According to r2SCAN meta-GGA, ZnRuMg2 in #44 has a volume of the unit cell (Z = 2) of 125.5 Å³ and a volume per atom of 15.68 Å³.
According to r2SCAN meta-GGA, B2 WMo in Pm-3m has a conventional cell volume of 31.64 Å³, a number of formula units Z of 1 and a volume per atom of 15.82 Å³.
At the PBE0 level, V2GeC in P63/mmc shows a unit-cell volume of 91.52 Å³ and a number of atoms in the cell of 8.
At the r2SCAN+D3(BJ) level, NbTe2 in Cm shows a unit cell volume (Z = 2) of 161.1 Å³.
At the rMS-RPBEl level, LiN3 in R-3m shows a unit-cell volume (hexagonal axes) of 144.9 Å³ and a number of formula units Z of 3.
According to r2SCAN+rVV10, ZrCaSb in #139 has a conventional cell volume of 318.6 Å³ and a number of formula units Z of 4.
At the PET-MAD-S 1.6 (machine-learned potential) level, HfSrP2 in #160 shows a unit cell volume (hexagonal axes) of 274.6 Å³ and a number of atoms in the cell of 12.
According to PET-OMat-S (machine-learned potential), CuIn4AlTe8 in P-42m has a unit-cell volume of 494.3 Å³ and a number of formula units Z of 1.
According to r2SCAN meta-GGA, PtSiO4 in #166 has a unit cell volume (hexagonal axes, 18 atoms) of 204.7 Å³.
According to DFT (PBEsol), Ga4P3Bi in #160 has a unit-cell volume (hexagonal axes, 24 atoms) of 543.8 Å³.
At the DFT (PBEsol) level, AlCuMg2S4 in #121 shows a unit cell volume of 323.3 Å³ and a number of atoms in the cell of 16.
At the r2SCAN meta-GGA level, NaOH·H2O in P21/c shows a cell volume (Z = 4) of 221.8 Å³.
According to r2SCAN meta-GGA, AgLaPbSeTe2 in #63 has a unit cell volume (Z = 4) of 730.3 Å³.
According to HSE06 hybrid DFT, Sn2Sr3O7 in #63 has a cell volume V (Z = 4) of 678.2 Å³.
According to DFT-LDA, delafossite InAgO2 in #166 has a volume of the conventional unit cell (hexagonal axes, 12 atoms) of 171.0 Å³ and a volume per atom of 14.25 Å³.
According to r2SCAN meta-GGA, RhPtMo2 in #123 has a unit cell volume of 59.22 Å³ and a number of atoms in the cell of 4.
At the r2SCAN meta-GGA level, Fe2Gd2O3Se2 in #139 shows a unit cell volume (18 atoms) of 291.8 Å³.
At the OFR2 level, OsNb2 in #164 shows a unit-cell volume (Z = 1) of 48.58 Å³.
According to r2SCAN+rVV10, SrInC6Se2 in P3 has a cell volume V (20 atoms) of 362.8 Å³.
According to HSE06 hybrid DFT, SnTiO3 in #14 has a unit cell volume (Z = 4) of 281.2 Å³.
According to DFT (PBEsol), WNi in #166 has a unit cell volume (hexagonal axes, Z = 3) of 80.12 Å³.
According to r2SCAN meta-GGA, hexagonal ZrO in P-62m has a cell volume V of 77.21 Å³ and a number of atoms in the cell of 6.
According to DFT (PBEsol), AuSn2Sb in R-3m has a unit cell volume (hexagonal axes) of 301.2 Å³, a number of formula units Z of 3 and a volume per atom of 25.10 Å³.
At the HSE06+D3 level, Mg2Ga2S5 in P-3m1 shows a cell volume of 180.2 Å³, a number of atoms in the cell of 9 and a volume per atom of 20.03 Å³.
At the r2SCAN meta-GGA level, AgTaO3 in R-3 shows a unit cell volume (hexagonal axes) of 407.7 Å³, a number of formula units Z of 6 and a volume per atom of 13.59 Å³.
According to r2SCAN meta-GGA, Pd2Sr2Sb in #71 has a volume of the conventional unit cell (10 atoms) of 251.8 Å³.
According to MACE-MPA-0 (machine-learned potential), NaO in P-62m has a unit cell volume (12 atoms) of 159.5 Å³ and a volume per atom of 13.30 Å³.
According to HSE06 hybrid DFT, NbZr3CN3 in #38 has a unit cell volume of 188.1 Å³ and a number of atoms in the cell of 16.
According to r2SCAN meta-GGA, Na6MgSe4 in P63mc has a volume of the unit cell (22 atoms) of 551.8 Å³ and a volume per atom of 25.08 Å³.
According to r2SCAN meta-GGA, KTmS2O8 in #12 has a unit cell volume of 376.3 Å³ and a number of atoms in the cell of 24.
According to r2SCAN meta-GGA, ZrCe3O8 in #123 has a unit-cell volume (12 atoms) of 153.2 Å³ and a volume per atom of 12.77 Å³.
According to r2SCAN meta-GGA, Sc5O2N3 in #166 has a volume of the unit cell (hexagonal axes) of 336.6 Å³ and a number of atoms in the cell of 30.